Simulation summary

C12H20N14Ni [P-1, triclinic] by r2SCAN+rVV10 → occupation n_1s per H atom 0.6, occupied H 1s band centre relative to the VBM -6.68 eV
CaGa2Te4 [P-42m, tetragonal] by r²SCAN → calculated density 4.429 g/cc, nearest-neighbor distance averaged over all atoms 2.707 Å, cell parameter a 5.986 Å, unit-cell parameter c 7.220 Å, average distance from the Ca site to its 4 nearest neighbors 3.049 Å
Na3PaPu2S6 [C2/m] by r²SCAN → volume magnetization μ0M 0.49 T, electron spin polarisation at εF 100 %
LiTa3O8 [C2/c] by r²SCAN → total (electronic + ionic) dielectric constant 27
SrCa2Mg2 [P21/m, monoclinic] by r²SCAN → volume per atom 36 Å³ per atom
L10 TiAl by SCAN → DOS near EF (about ±0.4 eV) 0.782 states/eV per atom
Lu5ScAl6O18 [Pmc21] by r²SCAN → calculated density 7.72 g/cc, E_hull (compound itself excluded from the hull) 18 meV/atom, crystal binding energy relative to isolated atoms 6.88 eV/atom
Mn3Fe13 [Amm2, orthorhombic], (0 3 1) slab by r²SCAN → surface formation energy 2.4 J/m²
Na10EuSn12 [I-43m, cubic] by r2SCAN and PBEsol+U → C11 34.7 GPa, C12 18.0 GPa, C44 16.2 GPa
amorphous As44Se56 by r2SCAN+rVV10 (remark: a learned potential made the glass; this method failed its lab check; its conductivities tend to be low) → Allen–Feldman thermal conductivity κAF at T = 600 K 0.157 W m-1 K-1
BaSr3Bi4O12 [P1], holes by r2SCAN+SOC (remark: The undoped crystal's own electrons and holes change the coefficient by 10 μV/K or more up to 10¹⁸ per cm³ at 600 K and up to 10¹⁹ at 900 K, and the second set's often at heavier doping and lower temperature too. Those values, of which some even have their sign reversed, hang on the gap, and on giving electrons and holes the same relaxation time. r2SCAN usually makes a gap too narrow. HSE06 gives these bands a gap of 0.96 eV) → thermoelectric power at 900 K and a carrier density of 1e+18 cm⁻³ -103 uV/K, thermoelectric power at 900 K and a carrier density of 1e+19 cm⁻³ 223 uV/K, thermoelectric power at 900 K and a carrier density of 1e+20 cm⁻³ 342 uV/K, thermoelectric power at 900 K and a carrier density of 1e+21 cm⁻³ 152 uV/K
InSI [Pmmn, orthorhombic] by r2SCAN+rVV10 → electron effective mass m* 0.53 m_0